Calculated properties

Y2SeO6 [I-42m], ε_biax = -1% in the (110) plane; DFT (r2SCAN); out-of-plane strain normal to (110): 0.757 %